Computed values

Q: What does r²SCAN give for an a-AlLuO₃/Si gate stack (remark: a learned potential made the glass; this method failed its lab check)?
A: The insulator density is 6.543 g/cm³ and the insulator's optical permittivity is 3.216.

Task: estimate the r²SCAN+D4 result for Rb₅H₃Cl₂ (space group C2/m).
Answer: calculated smallest direct gap 3.800 eV